Calculated properties

DFT-r2SCAN run on LaNi2P2 (I4/mmm) finished: magnetic moment per formula unit = 0.00 μB
DFT-r2SCAN run on Bi8SiF6 (I4mm) finished: magnetic moment per formula unit = 0.00 μB
DFT-r2SCAN run on EuAlF5 (C2/m) (remark: the magnetic order is undecided) finished: magnetic moment per formula unit = 7.0 μB
r²SCAN+U run on BaCaV2O7 (Pnma) finished: magnetic moment per formula unit = 0.00 μB
PBE+U run on Ca2ScFe3O8 (P4/mmm) finished: magnetic moment per formula unit = 0.00 μB
BLYP run on hexagonal Pd2Ge finished: magnetic moment per formula unit = 0.00 μB
r²SCAN+rVV10 run on LuAgS2 (I4_1md) finished: magnetic moment per formula unit = 0.00 μB
AM05+SOC run on CoCu5Ni2 (I4/mmm) (remark: another spin order may be lower) finished: magnetic moment per formula unit = 1.55 μB
vdW-DF run on CoNi3Pd2 (P2/m) (remark: another spin order may be lower) finished: magnetic moment per formula unit = 4.33 μB
DFT-r2SCAN run on WGe (P4/nmm) finished: magnetic moment per formula unit = 0.00 μB
DFT-PBEsol run on B1 lanthanum antimonide finished: magnetic moment per formula unit = 0.00 μB
DFT-r2SCAN run on Li2Pr2Ge3 (Cmcm) (remark: 4f moments left out) finished: magnetic moment per formula unit = 0.00 μB
DFT-r2SCAN run on lithium borocarbide (P6_3/mmc) finished: magnetic moment per formula unit = 0.00 μB
DFT-r2SCAN run on LiDyO2 (P2_1/c) (remark: 4f moments left out) finished: magnetic moment per formula unit = 0.00 μB
DFT-r2SCAN run on Pb6SiO8 (F-43m) finished: magnetic moment per formula unit = 0.00 μB
DFT (LDA) run on Mn2Co21B6 (Fm-3m) finished: magnetic moment per formula unit = 20.37 μB